DFT results

La16RuPd31B32C16 in I-42m was studied in DFT-r2SCAN, where its net magnetic moment equals 0.00 μB/formula unit.
Within DFT-HSE06, SrGe2 in P-3m1 is found to have a net magnetic moment of 0.00 μB/formula unit.
Within r2SCAN+U, Cr3Ti(PO4)6 in P1 is found to have a net magnetic moment of 4.00 μB/formula unit.
Within HISS, RbTbS2 in R-3m (remark: other calculations of this phase find no net moment) is found to have a net magnetic moment of 6.0 μB/formula unit.
Within DFT-PBEsol, Ti3WSiB7 in Cmcm is found to have a net magnetic moment of 0.00 μB/formula unit.
SbAsS3 in C2 was studied in r2SCAN+rVV10, where its net magnetic moment equals 0.00 μB/formula unit.
ZrV2Se4 in Cm was studied in DFT-PBEsol, where its net magnetic moment equals 0.46 μB/formula unit.
tungsten dioxide (WO2) in P42/mnm was studied in r2SCAN+U, where its net magnetic moment equals 2.00 μB/formula unit.
Sc3WO6 in Ia-3 was studied in DFT-r2SCAN, where its net magnetic moment equals 0.00 μB/formula unit.
Within DFT-PBEsol, Ta2FeIr2CoAl2 in P-4m2 (remark: another spin order may be lower) is found to have a net magnetic moment of 2.92 μB/formula unit.
Within r2SCAN+U, Li3Ni2Cr3O8 in F222 is found to have a net magnetic moment of 0.00 μB/formula unit.
Within DFT-r2SCAN, Ga2V2S5 in P-3m1 is found to have a net magnetic moment of 0.00 μB/formula unit.
Within r2SCAN+D3(BJ)-ATM, vanadium(II) chloride (VCl2) in C2/m is found to have a net magnetic moment of 0.00 μB/formula unit.
Within revPBE+D3, L21 Pd2HfIn is found to have a net magnetic moment of 0.00 μB/formula unit.
Within DFT-r2SCAN, KCuZn12 in Fm-3c is found to have a net magnetic moment of 0.00 μB/formula unit.
Within rev-vdW-DF2, rhombohedral perovskite BiAlO3 is found to have a net magnetic moment of 0.00 μB/formula unit.
Within r2SCAN+rVV10, magnesium oxide (MgO) is found to have a net magnetic moment of 0.00 μB/formula unit.
GdScO2 in R-3m was studied in SCAN+rVV10 (remark: other calculations of this phase find no net moment), where its net magnetic moment equals 7.00 μB/formula unit.
Within r2SCAN+U, Bi2NiO4 in P4/ncc is found to have a net magnetic moment of 0.00 μB/formula unit.
half-Heusler NiMnSb in F-43m was studied in r2SCAN+rVV10, where its net magnetic moment equals 4.06 μB/formula unit.
Sc3Nb6C8 in P-31m was studied in DFT-r2SCAN, where its net magnetic moment equals 0.00 μB/formula unit.
Within DFT-PBE, vacancy-ordered double perovskite rubidium hexachlorostannate in Fm-3m is found to have a net magnetic moment of 0.00 μB/formula unit.
Cu2CdGeTe3S in Cm was studied in r2SCAN+rVV10, where its net magnetic moment equals 0.00 μB/formula unit.
Cu2Fe2O3 in I41/amd was studied in PBE+U, where its net magnetic moment equals 0.00 μB/formula unit.